Simulation summary

SrBi2O4 (space group #12) was studied in DFT-PBEsol, where its largest principal effective mass of holes equals 13.85 m_0, its valence-band DOS effective mass equals 3.36 m_0, its energy separation to the next band at the valence band maximum equals 0.37 eV and its minimum energy spacing between the highest and second-highest valence bands near the band edge equals 0.13 eV.